DFT results

Q: What does r2SCAN meta-GGA give for Fe3Ga2Mn3 in Pmmm, No. 47?
A: The volume is 13.1 Å³/atom.

Task: estimate the DD-RSH-CAM result for Se on As's site in LaYZn2As2O2 in P4mm (site 1a at 0 0 0.46) (remark: further charges may be stable).
Answer: transition level above valence band (+1/-1) 1.76 eV and transition level below conduction band (+1/-1) 0.03 eV

Q: What does r2SCAN meta-GGA give for AlFe8Nb3 in P3m1, No. 156?
A: The states at the Fermi level per eV per atom of its element (Nb 4d) is 1.17, the states at the Fermi level per eV per atom of its element (Fe 3d) is 0.57 and the states at the Fermi level per eV per atom of its element (Al 3p) is 0.24.

Q: What does r2SCAN with HSE06 band edges give for V(W) in O12Sc6W in R-3, No. 148?
A: The transition level above valence band (+4/+3) is 1.20 eV, the transition level below conduction band (+4/+3) is 3.46 eV, the transition level above valence band (-1/-2) is 1.98 eV, the transition level below conduction band (-1/-2) is 2.68 eV, the transition level above valence band (-2/-6) is 2.42 eV and the transition level below conduction band (-2/-6) is 2.24 eV.

Q: What does r2SCAN+rVV10 give for BrCuI3In in P1, No. 1?
A: The electron mass (at 5° from [1−10]) is 0.33 m_e, the electron mass (at 4° from [110]) is 0.48 m_e and the electron mass (at 6° from the normal to the ab plane) is 0.62 m_e.

Task: estimate the r2SCAN + spin-orbit coupling result for Nb3Cr2Mn7 in R-3m.
Answer: magnetic anisotropy constant -1.33 MJ/m³, magnetic anisotropy energy -0.16 meV per magnetic atom and spin magnetisation 0.57 T

Task: estimate the r2SCAN meta-GGA result for TiNiPd2 in P4/mmm (at 6 GPa).
Answer: lowest optical phonon at the zone centre (negative if imaginary) 138.5 cm⁻¹

Q: What does r2SCAN meta-GGA give for O15Sr5Ta4 in P-3c1, No. 165 (temperature: 600 K)?
A: The median free path (heat carriers) is 7.0 nm, the median speed (heat carriers) is 2.4 km/s and the median lifetime (heat carriers) is 2.4 ps.

Q: What does r2SCAN shifted to the HSE06 gap give for F6HfLiTl in P-31c, No. 163?
A: The refractive index at long wavelengths is 1.55, the electronic permittivity is 2.40, the refractive index at 589 nm is 1.56, the birefringence at long wavelengths is 0.002, the birefringence at 589 nm is 0.002 and the Abbe number is 49.

Task: estimate the HISS result for Cl4InK2Rb in P2/m, No. 10 ((001)-plane biaxial strain: -1.5%).
Answer: calculated smallest direct gap 4.666 eV

Q: What does r2SCAN+rVV10 shifted to the HSE06 gap give for PuBr4 in C2/m?
A: The calculated onset above band gap is 0.28 eV, the onset of direct absorption at 10 per μm is 1.83 eV, the direct absorption at 589 nm is 15 per μm and the efficiency of an ideal solar cell 0.5 μm thick by direct absorption is 24.5 %.

Task: estimate the r2SCAN meta-GGA result for ordered Ba0.5Ca0.5Pd2 in F-43m, No. 216.
Answer: states at the Fermi level 0.31 per eV per atom